Q: What does r2SCAN give for Ti5Pt3 [P-4m2]?
A: The volume is 15.6 Å³/atom.

Task: estimate the HSE06 result for a sulfur vacancy defect in zinc-blende ZnS.
Answer: transition level (0/2+) above Ev 1.64 eV, transition level (0/2+) below Ec 1.73 eV, acceptor level (-/0) above Ev 3.10 eV, acceptor level (-/0) below Ec 0.27 eV, double acceptor level (2-/-) above Ev 3.21 eV and double acceptor level (2-/-) below Ec 0.16 eV

Q: What does r2SCAN give for Tb₃Au₃Sb₄ [I4̄3d, cubic] (at 600 kelvin)?
A: The phonon frequency below which 50% of the heat is carried for a grain size of 100 nm is 29 cm-1 and the phonon frequency below which 90% of the heat is carried for a grain size of 100 nm is 73 cm-1.

Task: estimate the r2SCAN+U+rVV10 result for ordered Rb₀.₅K₀.₅FeCl₄ [C2/m, monoclinic].
Answer: net spin moment 0.00 μ_B/atom

Q: What does r2SCAN give for La₂Y₂In [R3̄m, rhombohedral] (remark: metallic, and in good metals electrons carry most of the heat)?
A: The B/G ratio is 1.73, the vl is 3.41 km/s, the S-wave velocity VS is 1.95 km/s, the vm is 2.17 km/s, the Debye temp. is 200 K and the minimum lattice thermal conductivity κ_min is 0.39 W m-1 K-1.

Q: What does r2SCAN + SOC give for holes in the valence band of Ge₂As₂Se₅ [P3̄m1, trigonal] (remark: The undoped crystal's own electrons and holes change the coefficient by 10 μV/K or more up to 10¹⁹ per cm³ at 600 K and up to 10¹⁹ at 900 K, and the second set's often at heavier doping and lower temperature too. Those values hang on the gap, and on giving electrons and holes the same relaxation time. r2SCAN usually makes a gap too narrow. HSE06 gives these bands a gap of 0.70 eV)?
A: The maximum PF/τ at 300 K is 28 ×10¹⁰ W/(m K² s), the maximum PF/τ at 600 K is 65 ×10¹⁰ W/(m K² s) and the maximum PF/τ at 900 K is 86 ×10¹⁰ W/(m K² s).

Q: What does r2SCAN+rVV10 give for a Cu₂O(111)/Ag₂SO₄(001) stack?
A: The work per unit area to separate the interface into two free surfaces is 1.30 J m⁻², the minimum distance across the interface d_min is 1.89 Å and the interfacial dipole is 0.382 eV.

Q: What does r2SCAN+rVV10 give for amorphous Ga18S49Se33 (remark: a learned potential made the glass; its conductivities tend to be high)?
A: The minimum thermal conductivity at 300 K (Cahill-Pohl model) is 0.33 W m-1 K-1, the Cahill-Pohl minimum thermal conductivity at high temperature is 0.33 W m-1 K-1, the longitudinal sound velocity is 2.60 km/s and the transverse speed of sound is 1.40 km/s.

Task: estimate the r2SCAN+U result for FeAlTeO6 [P-31c] (at 600 K).
Answer: third-order force as a percentage of the second-order force for classical thermal displacements 16, 100 × τ_4ph⁻¹/τ_total⁻¹ for heat-carrying modes 6 and percentage of κ_lat carried by phonon coherences 9

Q: What does LDA give for K₂NaGeOF₅ [I4mm, tetragonal] ((110) plane strained biaxially by +2.25%)?
A: The calculated smallest valence-to-conduction band gap at the same k-point is 3.122 eV.

Task: estimate the BEEF-vdW result for a neutral nickel vacancy defect (next to 4 Co, 2 Fe, 4 Ni and 2 Pd) in FeCo₂PdNi₄ [P4̄m2, tetragonal] (32 atoms per supercell).
Answer: average DOS within approximately ±0.4 eV of the Fermi level 1.117 states/eV per atom, spin polarization near the Fermi level -66.96 %, total spin magnetic moment of the cell 35.24 Bohr magnetons and highest spin magnetic moment among all atomic sites 2.766 Bohr magnetons

Q: What does HSE06 give for PON [Cc, monoclinic]?
A: The calculated band gap is 6.71 eV.

Task: estimate the r2SCAN result for half-Heusler HfNiSi.
Answer: rms atomic displacement of hafnium per Cartesian direction at 298 K 0.058 Å, rms atomic displacement of nickel per Cartesian direction at 298 K 0.063 Å and rms atomic displacement of silicon per Cartesian direction at 298 K 0.065 Å

Q: What does PET-OMat-S (machine-learned potential) give for WCo4Al3 [I4/mmm]?
A: The lowest zone-center optical phonon frequency (negative if imaginary) is 160.1 cm-1.

Task: estimate the r2SCAN result for CuAl₃P₂Se₂ [P4̄m2, tetragonal].
Answer: specific heat (300 K) 0.480 kJ/(kg K)

Q: What does r2SCAN+rVV10 give for a-Ge₀.₄₈Se₀.₃₂Te₀.₂ (remark: a learned potential made the glass; this method failed its lab check; its conductivities tend to be low)?
A: The thermal conductivity at 300 K from Allen-Feldman theory is 0.184 W m-1 K-1 and the thermal diffusivity coefficient at 300 K is 0.130 mm²/s.

Q: What does r2SCAN+rVV10 give for the (110) surface of C12H8MnN4S2 [C2/c] (ending in 2 H (out of C3H2NS) over 2 C, C2H2, CNS, H, H, CH, C3NS (out of C3H2NS) and C, from the bulk band edges)?
A: The valence band maximum below the vacuum level is 4.20 eV.

In experiments on unstrained SiC (6H, P63mc), the refractive index is 2.58. In experiments on unstrained SiC (phase not stated), the electronic permittivity is 6.7 (table mostly at 300 K) and the size of the birefringence is 0.043 (visible).
Q: What does r2SCAN give for 21H-SiC ((0001) plane strained biaxially by -1.5%)?
A: The lowest zone-center optical phonon frequency (negative if imaginary) is 46.02 cm-1, the average electronic part of the relative permittivity is 6.540, the isotropically averaged refractive index n(λ → ∞) is 2.557 and the birefringence (ne − no) is 0.058.

Task: estimate the derived from Eliashberg theory (on r2SCAN's linear response, with PBEsol's spin-orbit correction) result for Nb₃W [Immm, orthorhombic].
Answer: clean-limit depairing current density 85 MA/cm²

Task: estimate the r2SCAN + SOC result for As₂Te₂S [R3̄m, rhombohedral] (remark: The undoped crystal's own electrons and holes change the coefficient by 10 μV/K or more up to 10¹⁸ per cm³ at 600 K and up to 10¹⁹ at 900 K, and the second set's often at heavier doping and lower temperature too. Those values hang on the gap, and on giving electrons and holes the same relaxation time. r2SCAN usually makes a gap too narrow. HSE06 gives these bands a gap of 0.81 eV).
Answer: Seebeck coefficient S of the undoped material at 600 K -126 μV/K and Seebeck coefficient S of the undoped material at 900 K -75 μV/K

Task: estimate the r2SCAN result for SrMg₅Ga₂ (010) [Immm, orthorhombic] (2 Mg termination above SrMgGa₂).
Answer: average surface stress (fxx + fyy)/2 (positive in tension) 0.6 N/m

Q: What does PBEsol give for rutile-type RuO₂ (sheared by +4.5% between the [100] and [001] axes)?
A: The average DOS within approximately ±0.2 eV of the Fermi level is 0.589 states/eV per atom, the E_strain is 7.489 meV per atom and the shear stress σs is 5.190 GPa.

Q: What does PBEsol+U give for Ba₂Ru₃O₁₀ [C2/m, monoclinic] (remark: has imaginary modes; without LO-TO splitting)?
A: The highest Γ-point phonon frequency is 742 cm-1.

Task: estimate the PBEsol result for Cd₃PBrI₂ [Pm, monoclinic].
Answer: lowest zone-center optical phonon frequency (negative if imaginary) 23.62 cm-1